DFT results

| crystal | space group | method | result |
|---|---|---|---|
| CsCl-type LiAg | Pm-3m, cubic | GGA-PBE | cell volume V 31.81 Å³; number of atoms in the cell 2 |
| TmCuZn2O4 | P-3m1, trigonal | r²SCAN | cell volume V (8 atoms) 104.5 Å³ |
| Ge4As7N | R3 | HSE | cell volume V (hexagonal axes) 682.8 Å³; number of atoms in the cell 36; volume per atom 18.97 Å³ |
| BiMn2SbO6 | R3 | MACE-MPA-0 (machine-learned potential) | cell volume V (hexagonal axes) 388.1 Å³; number of atoms in the cell 30; volume per atom 12.94 Å³ |
| NbV3Pd12 | P4/mmm, tetragonal | r²SCAN | cell volume V (16 atoms) 237.6 Å³ |
| SrNiIn | Pnma, orthorhombic | GGA-PBEsol | cell volume V 268.6 Å³; number of atoms in the cell 12 |
| Mg5SSeTe3 | R3m, rhombohedral | HSE | cell volume V (hexagonal axes) 891.8 Å³; number of formula units Z 3 |
| Hf2TiC2 | R-3m | PET-OMAD-S (machine-learned potential) | cell volume V (hexagonal axes) 204.8 Å³; number of formula units Z 3 |